crystal; symmetry; case; method; remark; magnetic moment per atom [μ_B/atom]; observed
spinel cobalt ferrite; -; at 3 GPa; r²SCAN; doubtful: two programs disagree under PBEsol; 1.9; CoFe2O4 (spinel, Fd-3m) at ambient pressure: saturation moment per atom = 0.529 μB (0 K)
Cs2KVCl6; Fm-3m; -; r²SCAN; -; 0.2; -
Ag2CdSiTeSe3; Cm; -; r²SCAN+rVV10; -; 0.0; -
bismuth nickel scandium oxide (BiNi2ScO6); R3; -; r²SCAN+U; -; 0.0; -
strontium iridium oxide (SrIrO4); Pbcn; -; r²SCAN; -; 0.0; -
L21 GdAg2In; -; shear strain of +6.75% between the [110] and [001] directions; WC; -; 1.8; -
Hf24N23; P31m; -; r²SCAN; -; 0.0; -
V2Co3Al intermetallic; Cmmm; -; r²SCAN; -; 0.7; -
lithium manganese iron fluoride (LiMnFeF6); P321; -; r²SCAN+U; -; 0.0; -
TaMn3Ni12 intermetallic; P4/mmm; -; r²SCAN; -; 1.0; -
CrGa intermetallic; R-3m; -; r²SCAN; -; 0.0; -
titanium platinum phosphide (Ti3PtP2); Imm2; -; r²SCAN+rVV10; -; 0.0; -
TiCo2Cu intermetallic; P4/mmm; -; r²SCAN; -; 0.2; -
TaCo2; Fd-3m; -; HSE; -; 0.7; -
Ti3AlN; Pm-3m; -; r²SCAN; -; 0.0; -
FePt2Ni intermetallic; P4/mmm; uniaxially strained by -1.5% along [001]; r²SCAN+rVV10; -; 1.3; -